{"formula": "PdSeS", "sg": "Pca21, no. 29", "xc": "PET-OMAD-S (machine-learned potential)", "unit-cell volume (12 atoms) [Å³]": 237.9, "volume per atom [Å³]": 19.83}
{"formula": "CdNbO3", "sg": "R-3", "xc": "PBEsol", "unit cell volume (hexagonal axes, 30 atoms) [Å³]": 436.6, "volume per atom [Å³]": 14.55}
{"formula": "Pd9In", "sg": "Cmmm, no. 65", "xc": "PBE", "unit cell volume (Z = 2) [Å³]": 315.0}
{"formula": "MoCu2Ni", "sg": "P4/mmm", "xc": "LDA", "unit cell volume [Å³]": 48.19, "number of formula units Z": 1}
{"formula": "Hg2SnBi5", "sg": "Cm", "xc": "PBEsol", "unit-cell volume (16 atoms) [Å³]": 460.8}
{"formula": "ordered Mg0.25Hg0.75Se", "sg": "P-43m, no. 215", "xc": "PET-OMAD-S (machine-learned potential)", "cell volume V (8 atoms) [Å³]": 224.8, "volume per atom [Å³]": 28.09}
{"formula": "W", "sg": "Fm-3m", "xc": "r2SCAN", "volume of the conventional unit cell (4 atoms) [Å³]": 65.02}
{"formula": "Cd8SSe2Te5", "sg": "Pmm2", "xc": "HSE06", "cell volume (16 atoms) [Å³]": 517.5}
{"formula": "alpha-strontium monouranate", "xc": "PBEsol", "unit cell volume (hexagonal axes, 18 atoms) [Å³]": 242.1}
{"formula": "Sc2GeI2", "sg": "R-3m", "xc": "r2SCAN+D4", "volume of the conventional unit cell (hexagonal axes) [Å³]": 428.6, "number of formula units Z": 3}
{"formula": "SrSiS3", "sg": "Pm-3m, no. 221", "xc": "WC", "unit cell volume [Å³]": 98.75, "number of atoms in the cell": 5}
{"formula": "Zr3TiAg2Cu2", "sg": "I4mm, no. 107", "xc": "r2SCAN", "cell volume V [Å³]": 286.4, "number of formula units Z": 2, "volume per atom [Å³]": 17.90}
{"formula": "Li3BaMnN3", "sg": "R-3, no. 148", "xc": "r2SCAN", "conventional cell volume (hexagonal axes, 48 atoms) [Å³]": 606.7, "volume per atom [Å³]": 12.64}
{"formula": "Pb2MgS3", "sg": "P-3m1, no. 164", "xc": "PBE", "unit cell volume [Å³]": 286.3, "number of atoms in the cell": 12}
{"formula": "potassium chromite", "sg": "P63/mmc, no. 194", "xc": "r2SCAN+rVV10", "unit cell volume [Å³]": 94.32, "number of atoms in the cell": 8}
{"formula": "TiNi2Al3", "sg": "P-3m1, no. 164", "xc": "MEAM (force field)", "unit cell volume (Z = 1) [Å³]": 85.23, "volume per atom [Å³]": 14.21}
{"formula": "Ti2(OH)2C", "sg": "R-3m, no. 166", "xc": "r2SCAN+D4", "unit cell volume (hexagonal axes) [Å³]": 178.3, "number of atoms in the cell": 21}
{"formula": "TiCuSiP", "sg": "P4/nmm, no. 129", "xc": "r2SCAN+rVV10", "unit cell volume (Z = 2) [Å³]": 108.1}
{"formula": "alpha-oxygen", "xc": "BEEF-vdW", "remark": "doubtful: it relaxed to a cell whose proportions differ from the given one's by over 8%", "unit-cell volume [Å³]": 74.82, "number of atoms in the cell": 4}
{"formula": "Hg2Sn2As3Sb", "sg": "C2, no. 5", "xc": "LDA", "unit cell volume (16 atoms) [Å³]": 468.1, "volume per atom [Å³]": 29.26}
{"formula": "MnZn4Sn", "sg": "R3m", "xc": "r2SCAN", "remark": "doubtful", "volume of the conventional unit cell (hexagonal axes) [Å³]": 295.5, "number of atoms in the cell": 18}
{"formula": "Mg2NbTe2", "sg": "P63/mmc, no. 194", "xc": "PBE+D3(BJ)", "volume of the conventional unit cell (Z = 2) [Å³]": 236.3, "volume per atom [Å³]": 23.63}
{"formula": "NbMoSe4", "sg": "Cm, no. 8", "xc": "PBE+D3(BJ)", "unit cell volume (12 atoms) [Å³]": 241.2}
{"formula": "body-centered cubic molybdenum", "xc": "PET-OMAD-S (machine-learned potential)", "unit cell volume (2 atoms) [Å³]": 30.66}
{"formula": "Ti2Pt3", "sg": "Cmcm, no. 63", "xc": "PBEsol", "unit-cell volume [Å³]": 305.2, "number of atoms in the cell": 20, "volume per atom [Å³]": 15.26}
{"formula": "FeRhAl2", "sg": "P4/mmm, no. 123", "xc": "r2SCAN", "unit cell volume (Z = 1) [Å³]": 49.33, "volume per atom [Å³]": 12.33}
{"formula": "Cs3GaTe3", "sg": "C2/m, no. 12", "xc": "r2SCAN+rVV10", "unit cell volume (Z = 4) [Å³]": 1287, "volume per atom [Å³]": 45.96}
{"formula": "CaAg2SnF8", "sg": "P2/m", "xc": "r2SCAN", "unit cell volume (12 atoms) [Å³]": 173.3}
{"formula": "ordered Ga0.75Al0.25Sb", "sg": "P-43m, no. 215", "xc": "PET-MAD-S 1.6 (machine-learned potential)", "volume of the conventional unit cell [Å³]": 232.7, "number of atoms in the cell": 8}
{"formula": "NaCaHSiO4", "sg": "P21, no. 4", "xc": "PBEsol", "cell volume V [Å³]": 185.2, "number of atoms in the cell": 16}
{"formula": "ordered Ga0.5Al1.5O3", "sg": "R3, no. 146", "xc": "MACE-MPA-0 (machine-learned potential)", "conventional cell volume (hexagonal axes) [Å³]": 270.9, "number of atoms in the cell": 30, "volume per atom [Å³]": 9.031}
{"formula": "AuBiOSe", "sg": "R3m, no. 160", "xc": "PBEsol", "unit cell volume (hexagonal axes, Z = 3) [Å³]": 229.1}